Simulation summary

Q: What does PET-OMAD-S (machine-learned potential) give for trigonal Zr$_{2}$NbCN$_{2}$ (P3m1, #156)?
A: The wavenumber of the lowest-lying optical phonon at the Brillouin zone centre (negative if imaginary) is 137.3 cm^-1.

Q: What does PBEsol give for the (101) surface of NbS2 (P42/mnm) (8.7 Å film)?
A: The E$_{vac}$ − E$_{F}$ is 5.32 eV.

Task: estimate the PET-MAD-S 1.6 (machine-learned potential) result for cubic KNa$_{2}$Sb (Fm-3m, #225) (P = 1.5 GPa).
Answer: mean atomic volume 26.7 Å³/atom

Q: What does r2SCAN+rVV10 give for BaPb2S3 (Pmmn)?
A: The ΔH$_{f}$ is -1.25 eV atom⁻¹.

Q: What does vdW-DF-cx give for trigonal La$_{2}$PtI$_{2}$ (P-3m1, #164)?
A: The crystallographic density D$_{x}$ is 7.01 g cm⁻³ and the Fermi-level density of states is 0.22 per eV per atom.

Task: estimate the PBE result for rhombohedral Mg$_{2}$Sb$_{4}$Te$_{5}$ (R-3m, #166).
Answer: total magnetic moment per atom 0.00 μB/atom

Q: What does r²SCAN give for tetragonal La$_{2}$Mn$_{2}$Si$_{2}$N (P4$_{2}$/nmc, #137)?
A: The maximum magnetic moment on an individual atom is 3.37 μ_B, the μ_0M_s is 0.00 T, the unsigned degree of spin polarisation at E$_{F}$ is 0.0 % and the min(E$_{non}$-FM) − E$_{FM}$ is -34.1 meV per magnetic atom.

Q: What does r²SCAN give for perovskite GdCoO$_{3}$?
A: The crystallographic density D$_{x}$ is 8.33 g cm⁻³, the decomposition energy (negative if stable) is -22 meV per atom and the E$_{coh}$ per atom is 6.00 eV atom⁻¹.
When it is measured, the density is 8.397 g/cm³ (perovskite, from unit-cell volume).

Q: What does an independent-particle absorption spectrum (r2SCAN+D4, shifted to HSE06's gap) give for orthorhombic SbSCl (Pna2$_{1}$, #33) (remark: by direct transitions alone, 0.38 eV above the indirect gap)?
A: The E(α = 1 μm⁻¹) is 2.77 eV.

Q: What does r2SCAN+rVV10 give for monoclinic NaGeBr$_{3}$ (Cc, #9)?
A: The total magnetic moment per atom is 0.00 μB/atom.

Task: estimate the r²SCAN result for orthorhombic Li$_{3}$GaGeO$_{5}$ (Pna2$_{1}$, #33).
Answer: r2SCAN electronic dielectric constant 2.95

Q: What does VASP (PBEsol with hybrid band edges) give for Si with 20% Ge, doped with 10^19.15 cm⁻³ B, grown at 700 °C (remark: in holes, at the solubility limit)?
A: The log10 doping limit (cm⁻³) is 18.76.